Calculated properties

| Compound | Space group | Method | Imaginary dielectric function ε_2 (interband only) at 3 eV | Imaginary dielectric function ε_2 (interband only) at 5 eV |
|---|---|---|---|---|
| Sr2Ir3PtGe4 | #115 | r2SCAN | 7.4 | 5.9 |